HSE12s run on Si2GeSn [Cm], -1% uniaxial strain along [010] finished: calculated band gap = 0.34 eV